Simulation summary

We ran r2SCAN+rVV10 on As2 B1 Cs2 Rb1 (C2/c) and found that its volume per atom is 36.9 Å³/atom.
When F9 Mg2 Tl3 V1 (P-3m1) is calculated with r2SCAN+U, the valence band edge splitting ΔE_v between spin channels is 2.56 eV and the E_CBM(opposite spin) − E_CBM is 0.08 eV.
When Bi1 Cu3 F12 Rb2 (R-3m) is calculated with r2SCAN meta-GGA, the volume per atom is 14.9 Å³/atom.
When O substituting for F in F5 Ga1 Mg1 (C2221) (Wyck. 4a, frac. coords. 0.66 0 0) is calculated with r2SCAN with HSE06 band edges, the zero-phonon line energy E_ZPL for capture of a hole by the defect with charge -1 is 4.41 eV, the structural relaxation energy after a defect of charge -1 captures a hole is 1.78 eV, the average phonon energy for hole capture in charge state -1 is 55 meV, the lower limit of the Huang-Rhys parameter for hole capture at q = -1 is 32.3, the classical hole capture barrier from the configuration coordinate diagram (initial charge -1) is 0.97 eV and the luminescence peak if a centre of charge -1 captures a hole radiatively is 2.63 eV.
When Ca5 Sb4 Sr1 (C2/m) is calculated with r2SCAN+rVV10, the band gap pressure coefficient is -208 meV/GPa, the theoretical band gap volume deformation potential is 5.46 eV, the theoretical volume deformation potential of the minimum direct band gap is 3.62 eV and the K is 26.2 GPa.
When Ni1 O4 S1 (Cmcm) is calculated with Boltzmann equation in the hybrid HSE06, the proportion of lattice thermal conductivity due to interband phonon tunnelling at room temperature (Boltzmann transport, HSE06) is 3.07 % and the mean ratio of phonon linewidth to phonon frequency at room temperature from the Boltzmann equation with HSE06 force constants is 1.56 %.
When Fe1 Nb2 V3 (R-3m) ((0001) plane strained biaxially by -3%) is calculated with HSE06 hybrid DFT (remark: doubtful: the k-mesh, or the interpolation on it, may be too coarse), the near-Fermi-level density of states (DOS, window half-width ≈ 0.2 eV) is 0.552 states/eV per atom.
When Mo2GaC MAX phase is calculated with DFT-LDA, the volume per atom is 12.8 Å³/atom.
We ran r2SCAN meta-GGA on Ag1 Au2 Zr1 (Pmmn) and found that its volume per atom is 18.3 Å³/atom.
When NaCrP2O7 (P21/c) is calculated with r2SCAN+U, the hull distance is 0.0 meV/atom and the crystallographic density D_x is 3.28 g/cm³.
We ran r2SCAN meta-GGA on B3 Cr3 Pd1 (Cmcm) and found that its logarithmic volume derivative of the magnetic moment is 2.23 and its K is 168 GPa.
When electron transport in Ca1 Lu2 O4 (Fd-3m) is calculated with HSE06 + SOC, the S at carrier concentration 1e+18 cm⁻³ and T = 900 K is -523 μV/K, the S at carrier concentration 1e+19 cm⁻³ and T = 900 K is -327 μV/K and the S at carrier concentration 1e+20 cm⁻³ and T = 900 K is -148 μV/K.
We ran DFT (PBEsol) on a (010) surface slab of As1 Fr1 Li2 (film thickness ~14 Å, plane indexed on the ordered lattice, In replacing the outermost Li atoms) and found that its IP is 3.85 eV.
When Fe1 Ir3 (P63/mmc) is calculated with r2SCAN meta-GGA, the K_0 is 306 GPa.
When Ca2Pd6Ge (C2/m) is calculated with r2SCAN meta-GGA, the Ca 3d partial density of states at the Fermi level per eV per Ca atom is 0.13, the Pd 4d partial density of states at the Fermi level per eV per Pd atom is 0.14, the Ge 4s partial density of states at the Fermi level per eV per Ge atom is 0.026 and the Ge 4p partial density of states at the Fermi level per eV per Ge atom is 0.32.
We ran HSE06 hybrid DFT on Am1 Cr1 S3 (Pnma) and found that its theoretical lowest direct bandgap is 0.25 eV.
When Ca3PtSn3 (C2/m) is calculated with r2SCAN meta-GGA, the minimum Pt–Sn interatomic distance is 2.68 Å, the nearest-neighbour spacing d(Sn–Sn) is 2.90 Å, the minimum Ca–Pt interatomic distance is 3.19 Å and the minimum Ca–Sn interatomic distance is 3.19 Å.
We ran r2SCAN meta-GGA on As1 Ge1 Ni3 (Pmmn) and found that its average Bader charge of Ni is 0.01 e, its average Bader charge of Ge is 0.15 e and its average Bader charge of As is -0.18 e.
We ran r2SCAN meta-GGA on V2ZnC MAX phase and found that its DOS(E_F) is 0.42 per eV per atom.
We ran r2SCAN meta-GGA on WRh2Pt (Amm2) and found that its Im ε_inter at ħω = 3 eV is 38 and its Im ε_inter at ħω = 5 eV is 10.
When Hf2 Sc2 Zr1 (Cmcm) is calculated with r2SCAN meta-GGA, the density of states at the Fermi level with spin-orbit coupling is 1.36 per eV per atom and the SOC-corrected cohesive energy is 5.06 eV/atom.
We ran r2SCAN+rVV10 on OsBrCl3 (P21/c) and found that its principal EFG component V_zz at the Br site is 28.8 ×10²¹ V/m², its asymmetry parameter of the electric field gradient at Br is 0.19, its absolute value of eQV_zz/h at the bromine nucleus is 215 MHz and its highest-frequency Br NQR line is 108 MHz.
When Hf3AuN (Cmcm) is calculated with r2SCAN meta-GGA, the minimum Hf–N interatomic distance is 2.24 Å and the minimum Hf–Au interatomic distance is 2.82 Å.
We ran r2SCAN with HSE06 band edges on Re vacancy in LiBa2ReN4 (P21/m) and found that its (1+/2+) thermodynamic transition level above the valence band edge is 1.33 eV, its (1+/2+) thermodynamic transition level below the conduction band edge is 1.49 eV and its (0/1+) thermodynamic transition level below the conduction band edge is 0.05 eV.
We ran r2SCAN meta-GGA on Zn5SeS4 (P3m1) and found that its α_e is 0.510, its e⁻ polaron binding energy is 20 meV and its polaronic electron mass is 0.20 m_0.
When C1 Cu1 La1 (C2/m) is calculated with r2SCAN meta-GGA, the free-carrier plasma energy without interband screening is 3.57 eV, the minimum principal-axis bare plasma energy ħω_p,min is 2.75 eV, the lowest plasmon energy is 12.61 eV, the quasi-static Q_LSPR (−ε_1/ε_2) at 633 nm is 0.30, the solar absorptance of an opaque sample is 47 % and the luminous transmittance T_lum for a 10 nm thin film is 46 %.
We ran r2SCAN meta-GGA on Au1 Cu4 Ga3 La2 (P-4m2) and found that its ratio of absorption cross-section to particle volume for a small sphere suspended in water at wavelengths of 400 to 700 nm is 25 μm²/μm³ and its ratio of absorption cross-section to particle volume for a small sphere suspended in water at wavelengths of 700 to 1350 nm is 5.0 μm²/μm³.
We ran r2SCAN meta-GGA on Au4In2Si (P21/m) and found that its Im ε_inter at ħω = 3 eV is 9.3 and its Im ε_inter at ħω = 5 eV is 4.7.
When amorphous Al0.8Ta0.2O1.7 on GaN is calculated with r2SCAN with hybrid band edges (remark: a learned potential made the glass; this method failed a lab check: barrier for electrons), the ΔE_c (Al0.8Ta0.2O1.7 minus GaN) is 2.622 eV.
We ran r2SCAN+rVV10 on Ba1 Ga1 Ir1 (P4/nmm) and found that its absolute value of eQV_zz/h at the gallium nucleus is 3.13 MHz and its highest-frequency Ga NQR line is 1.57 MHz.
We ran r2SCAN meta-GGA on ScAl2Si (I4/mmm) and found that its free-carrier plasma energy without interband screening is 5.70 eV, its minimum principal-axis bare plasma energy ħω_p,min is 5.56 eV, its lowest plasmon energy is 16.42 eV, its solar absorptance of an opaque sample is 37 %, its luminous transmittance T_lum for a 10 nm thin film is 13 % and its bandwidth of hyperbolic dispersion is 0.00 eV.
We ran r2SCAN meta-GGA on Hf2 N2 O1 (I4/mmm) and found that its α_e is 0.993, its e⁻ polaron binding energy is 93 meV, its polaronic electron mass is 0.49 m_0 and its average energy of the polar longitudinal-optic modes is 92 meV.